DFT results

At the GGA-PBE level, CuFeSe2 in P-42m, No. 111 shows a net magnetic moment of 0.00 μB per formula unit.

According to GGA-PBEsol, CoFe2Mn in P4/mmm, No. 123 (remark: other calculations of this phase find no net moment) has a net magnetic moment of 7.38 μB per formula unit.

According to r²SCAN, Na3Ti2CoO6 in C2/m (remark: another spin order may be lower) has a total spin moment per formula unit of 2.00 μB.

According to GGA-PBEsol, Cs3Ga13As10 in R-3 has a magnetic moment per formula unit of 0.00 μB.

According to GGA-PBE, Al7Hg6Ni6Pd7 in R-3, No. 148 has a total magnetic moment of 0.00 μB per formula unit.

According to MS-B86bl, AlCoNbNi in P4/nmm, No. 129 (remark: doubtful; another spin order may be lower) has a total magnetic moment of 1.42 μB/formula unit.

According to PBE+U, Ba4Fe2O9Sc2 in Fmmm, No. 69 has a total moment μ_tot of 0.00 μB per formula unit.

At the r2SCAN0 level, AlF6LiSr in P312, No. 149 shows a total magnetic moment per formula unit of 0.00 μB.